Simulation summary

Mg2PtZn6 (space group P-3m1) by DFT-r2SCAN -> resistivity times mean free path along worst axis 14.3 ×10⁻¹⁶ Ω m²
AcBi$_{3}$S$_{6}$ (space group #11), fluorine substitutional on sulfur, 2e site, x = 0.57, y = 0.25, z = 0.9, in the growth limit that most favours the defect by r²SCAN+rVV10 with HSE06 band edges (remark: further charges may be stable) -> formation energy with Fermi level at valence band top (charge +1) -0.04 eV, formation energy with Fermi level at valence band top (charge -1) 3.42 eV